First-principles data

Formula & Space group & Method & Result & expt. \\
\hline
RbAgPuCl5 & C2/c & r2SCAN+U & energy above hull 45 meV/atom; density 3.87 g/cm³ & - \\
Ba3SrCa2S6 & C2/m & r2SCAN+rVV10 & energy above hull 43 meV/atom; cohesive energy 5.05 eV/atom; density 3.78 g/cm³ & - \\
Sr3CuRhO6 & C2/c & r2SCAN & energy above hull 0.0 meV/atom; cohesive energy 5.02 eV/atom; density 5.82 g/cm³ & - \\
Co3MnSe4 & P-43m & r2SCAN & energy above hull 66 meV/atom; cohesive energy 3.84 eV/atom; density 5.30 g/cm³ & - \\
Sr2GeS4 & Pnma & r2SCAN+rVV10 & energy above hull 52 meV/atom; cohesive energy 4.50 eV/atom; density 3.60 g/cm³ & Sr2GeS4 (monoclinic, P21/m): density = 3.56 g/cm³ (calculated from X-ray cell) \\
Ba2NbSbO6 & Pmmn & r2SCAN & energy above hull 90 meV/atom; cohesive energy 5.71 eV/atom; density 5.99 g/cm³; formation energy with spin-orbit coupling -2.692 eV/atom & - \\
C11H17NO9Zn & P1 & r2SCAN+rVV10 & energy above hull 110 meV/atom; cohesive energy 4.67 eV/atom; density 1.74 g/cm³ & - \\
FeSn2V3(PO4)6 & P1 & r2SCAN+U & energy above hull 58 meV/atom; density 3.64 g/cm³; formation energy with spin-orbit coupling -2.348 eV/atom & - \\